DFT results

compound; space group; system; lab value; functional; result
CuAl alloyed with Pt at 1 of 10 Cu positions; -; -; -; r²SCAN; "relative volume change upon formation from the pure elements 0.408 %; formation energy -0.333 eV/atom; energy above the convex hull of competing phases 0.013 eV/atom"
Mg5Ti; Pmma; -; -; r²SCAN; "distance to the convex hull 60 meV/atom; E_coh 2.15 eV atom⁻¹; density of states at the Fermi energy 0.36 per eV per atom; bare Sommerfeld coefficient 5.16 mJ/(mol K²); crystal density 2.20 g/cm3"
Hf2NbPd; P4/mmm; -; -; r²SCAN; "distance to the convex hull 44 meV/atom; E_coh 6.17 eV atom⁻¹; density of states at the Fermi energy 0.81 per eV per atom; bare Sommerfeld coefficient 7.60 mJ/(mol K²); crystal density 12.26 g/cm3; ΔEf with SOC -0.353 eV atom⁻¹"
YCu2Ge2; I4/mmm; -; -; r²SCAN; "isochoric molar heat capacity at 50 K 38.0 J/(mol K); isochoric molar heat capacity at 100 K 82.5 J/(mol K); isochoric molar heat capacity at 200 K 111.0 J/(mol K); isochoric molar heat capacity at 298 K 118.0 J/(mol K); isochoric molar heat capacity at 600 K 123.0 J/(mol K); isochoric molar heat capacity at 1000 K 124.0 J/(mol K)"
Gd2MnFe2; Immm; at a pressure of 5 GPa; -; PBEsol+DMFT; electronic specific heat coefficient Cel/T 21.080 mJ/(mol K²)
lithium metavanadate (LiVO3); R3c; -; -; r2SCAN, harmonic; "upper bound over lower bound of the lowest forbidden phonon frequency range (DFT-r2SCAN, 1 if there is none) 1.28; zero-point vibrational energy (ZPVE) from the r2SCAN meta-GGA 76.6 meV/atom; r2SCAN vibrational entropy at 298 K 77.5 J/(mol K)"
Sr2AgF6; Cmce; -; -; r²SCAN; "isochoric molar heat capacity at 50 K 47.7 J/(mol K); isochoric molar heat capacity at 100 K 114.3 J/(mol K); isochoric molar heat capacity at 200 K 180.0 J/(mol K); isochoric molar heat capacity at 298 K 201.6 J/(mol K); isochoric molar heat capacity at 600 K 218.7 J/(mol K); isochoric molar heat capacity at 1000 K 222.3 J/(mol K)"
Pd14ZnAs; Amm2; -; -; r²SCAN; "distance to the convex hull 63 meV/atom; E_coh 3.99 eV atom⁻¹; density of states at the Fermi energy 1.03 per eV per atom; bare Sommerfeld coefficient 39.0 mJ/(mol K²); crystal density 11.35 g/cm3"
InNiO3; Pnma; -; -; PBEsol+DMFT; electronic specific heat coefficient Cel/T 12.740 mJ/(mol K²)
NbZrInAl; P4mm; -; -; PBEsol+DMFT; electronic specific heat coefficient Cel/T 4.988 mJ/(mol K²)
LaTiPt2Zn; I-4m2; (1 0 0) surface plane, film 8.1 angstroms in thickness; -; PBEsol+DMFT; electronic specific heat coefficient Cel/T 16.725 mJ/(mol K²)
Y2Pt2Al; C2/c; -; -; r²SCAN; "distance to the convex hull 55 meV/atom; E_coh 5.87 eV atom⁻¹; density of states at the Fermi energy 0.66 per eV per atom; bare Sommerfeld coefficient 7.85 mJ/(mol K²); crystal density 9.51 g/cm3; ΔEf with SOC -1.218 eV atom⁻¹"
Ru2B3; P63/mmc; at a pressure of 15 GPa; -; PBEsol+DMFT; electronic specific heat coefficient Cel/T 2.315 mJ/(mol K²)
WC-type niobium nitride (NbN); -; strained +4.5% in shear between [11-20] and [1-100]; unstrained NbN (phase not stated): Sommerfeld coefficient 2.6 mJ/(mol K²) (low-temperature specific heat); PBEsol+DMFT; electronic specific heat coefficient Cel/T 0.322 mJ/(mol K²)
Mg4Ag15In; P4/mmm; -; -; r²SCAN; "distance to the convex hull 5 meV/atom; E_coh 2.72 eV atom⁻¹; density of states at the Fermi energy 0.29 per eV per atom; bare Sommerfeld coefficient 13.6 mJ/(mol K²); crystal density 8.61 g/cm3"
AgAu5Zn6; Immm; -; -; r²SCAN; "distance to the convex hull 7 meV/atom; E_coh 2.60 eV atom⁻¹; density of states at the Fermi energy 0.21 per eV per atom; bare Sommerfeld coefficient 6.1 mJ/(mol K²); crystal density 13.16 g/cm3; ΔEf with SOC -0.207 eV atom⁻¹"
ScZr5; P-62m; -; -; r²SCAN; "distance to the convex hull 13 meV/atom; E_coh 5.42 eV atom⁻¹; density of states at the Fermi energy 0.64 per eV per atom; bare Sommerfeld coefficient 9.00 mJ/(mol K²); crystal density 5.89 g/cm3"
LaGaI; P-3m1; -; -; r2SCAN+rVV10; "distance to the convex hull 0.0 meV/atom; E_coh 4.21 eV atom⁻¹; density of states at the Fermi energy 0.14 per eV per atom; bare Sommerfeld coefficient 0.99 mJ/(mol K²); crystal density 5.76 g/cm3; ΔEf with SOC -1.301 eV atom⁻¹"
Y4MgAl12; Im-3m; -; -; r²SCAN; "distance to the convex hull 60 meV/atom; E_coh 3.99 eV atom⁻¹; density of states at the Fermi energy 0.46 per eV per atom; bare Sommerfeld coefficient 18.4 mJ/(mol K²); crystal density 3.45 g/cm3"
Sr2Zn5Ge3; P4mm; -; -; r²SCAN; "distance to the convex hull 2 meV/atom; E_coh 2.68 eV atom⁻¹; density of states at the Fermi energy 0.24 per eV per atom; bare Sommerfeld coefficient 5.7 mJ/(mol K²); crystal density 6.00 g/cm3"
SrPtGa4; Cmcm; -; -; r²SCAN; "distance to the convex hull 79 meV/atom; E_coh 3.73 eV atom⁻¹; density of states at the Fermi energy 0.28 per eV per atom; bare Sommerfeld coefficient 4.02 mJ/(mol K²); crystal density 7.93 g/cm3; ΔEf with SOC -0.584 eV atom⁻¹"
GdPdTl; P-62m; -; -; r²SCAN; "distance to the convex hull 0.0 meV/atom; E_coh 4.09 eV atom⁻¹; density of states at the Fermi energy 0.54 per eV per atom; bare Sommerfeld coefficient 3.84 mJ/(mol K²); crystal density 11.45 g/cm3; ΔEf with SOC -0.720 eV atom⁻¹"
Y2N; R-3m; -; -; r2SCAN+rVV10, harmonic, at constant volume; constant-volume heat capacity at 298 K (r2SCAN, harmonic approximation) 66.6 J/(mol K)
Ba2Pd6P3; P-62m; -; -; r²SCAN; "distance to the convex hull 80 meV/atom; E_coh 4.29 eV atom⁻¹; density of states at the Fermi energy 0.25 per eV per atom; bare Sommerfeld coefficient 6.5 mJ/(mol K²); crystal density 7.68 g/cm3"